First-principles data

Boltzmann equation in the hybrid HSE06 predicts that Cu$_3$Ba$_2$O$_5$ [Cmmm, No. 65] (remark: without scattering by spins) has a κ$_L$ anisotropy (max/min) at 300 K from the HSE06 phonon BTE of 2.15, a κ$_L$ along the lowest-κ direction at 300 K (HSE06, BTE) of 3.15 W/(m K), a HSE06-BTE ⟨κ$_l$⟩ at 300 K of 5.00 W/(m K) and an isotropically averaged κ$_{ph}$ for 50 nm grains at 300 K at the HSE06 level of 3.2 W/(m K).